La₄SbAsTe₂ [P2/m] was studied in r²SCAN+rVV10, where its ρ × λ (worst axis) equals 27.4 ×10⁻¹⁶ Ω m². TiNbTe₄ [P2/m] was studied in r²SCAN+rVV10, where its real part of the relative permittivity at 633 nm equals 4.1 and its imaginary part of the dielectric constant at a wavelength of 633 nm equals 6.9. LaAuSi₃ [I4mm] was studied in r²SCAN, where its volume-normalized absorption cross section of a small nanosphere in water (400–700 nm) equals 10 μm²/μm³ and its volume-normalized absorption cross section of a small nanosphere in water (700–1350 nm) equals 3.6 μm²/μm³. the Sr₂AgAuO₄(010) surface [C2/m] (terminated by half a layer of Sr, with O beneath, from the bulk band edges) was studied in r²SCAN, where its surface EA equals 0.8 eV. Within r²SCAN, Ca₆Ge₅N₂ [Pmmn] is found to have a calculated band gap of 0.0 eV. Li2YPuTe4 [P2/m] was studied in r²SCAN+rVV10, where its maximum local spin magnetic moment μ_spin within a sphere equals 4.95 μ_B. Sc2Se2S [C2/m] was studied in HSE, where its calculated smallest direct gap equals 1.80 eV and its calculated E_gap with SO coupling equals 1.64 eV. Np2O5Cl4 [P-1] was studied in HSE, where its calculated band gap equals 2.2 eV.